DFT results

Within HSE06 with spin–orbit coupling, Ca1 Ge1 Zn1 [P6$_3$/mmc] is found to have an intrinsic conductivity per unit relaxation time (σ/τ) at room temperature of 12 ×10¹⁸ per Ω m s, an intrinsic conductivity per unit relaxation time (σ/τ) at T = 600 K of 18 ×10¹⁸ per Ω m s and an intrinsic conductivity per unit relaxation time (σ/τ) at T = 900 K of 25 ×10¹⁸ per Ω m s.
As1 Ga3 Se1 Te2 [Cm] was studied in r2SCAN with spin–orbit coupling (remark: The undoped crystal's own electrons and holes change the coefficient by 10 μV/K or more up to 10¹⁸ per cm³ at 900 K, and the second set's often at heavier doping and lower temperature too. Those values hang on the gap, and on giving electrons and holes the same relaxation time. r2SCAN usually makes a gap too narrow. HSE06 gives these bands a gap of 1.31 eV), where its undoped electrical conductivity over relaxation time along the best-conducting direction at 600 K equals 0.0010 ×10¹⁸ per Ω m s, its undoped electrical conductivity over relaxation time along the best-conducting direction at 900 K equals 0.038 ×10¹⁸ per Ω m s, its undoped σ/τ along the second-best conducting axis at 600 K equals 0.00087 ×10¹⁸ per Ω m s, its undoped σ/τ along the second-best conducting axis at 900 K equals 0.033 ×10¹⁸ per Ω m s, its undoped σ/τ along the least conducting axis at 600 K equals 0.00052 ×10¹⁸ per Ω m s and its undoped σ/τ along the least conducting axis at 900 K equals 0.020 ×10¹⁸ per Ω m s.